Calculated properties

TiS2 (space group #164) by DFT (LDA) -> cell volume V (Z = 1) 51.78 Å³, volume per atom 17.26 Å³